Simulation summary

Q: What does HSE06 give for CuPt-ordered Ga0.5Al0.5As?
A: The lattice thermal conductivity κ_a at room temperature (Boltzmann transport, HSE06 hybrid functional) is 46.44 W/mK, the lattice thermal conductivity along the b axis at room temperature from the Boltzmann transport equation with HSE06 is 46.44 W/mK, the lattice thermal conductivity along the c axis at room temperature (BTE, HSE06) is 39.24 W/mK, the MFP below which phonons contribute 50% of κ_lat at room temperature (HSE06, BTE) is 211.6 nm, the orientation-averaged phonon thermal conductivity at room temperature excluding phonon-isotope scattering (BTE with the HSE06 hybrid functional) is 44.87 W/mK and the fractional four-phonon scattering rate Γ_4/Γ_tot of heat-carrying phonons at room temperature from the HSE06 Boltzmann transport equation (BTE) is 9.8 %.
In experiments on Ga0.5Al0.5As (alloy, F-43m), the thermal conductivity is 11 W/(m K) (alloy).

Q: What does HSE06 give for Sr6SnO8 (Fm-3m, #225)?
A: The lattice thermal conductivity κ_a at room temperature (Boltzmann transport, HSE06 hybrid functional) is 5.04 W/mK, the lattice thermal conductivity along the b axis at room temperature from the Boltzmann transport equation with HSE06 is 5.04 W/mK, the lattice thermal conductivity along the c axis at room temperature (BTE, HSE06) is 5.04 W/mK, the MFP below which phonons contribute 50% of κ_lat at room temperature (HSE06, BTE) is 44.7 nm, the orientation-averaged phonon thermal conductivity at room temperature excluding phonon-isotope scattering (BTE with the HSE06 hybrid functional) is 5.05 W/mK and the fractional four-phonon scattering rate Γ_4/Γ_tot of heat-carrying phonons at room temperature from the HSE06 Boltzmann transport equation (BTE) is 5.4 %.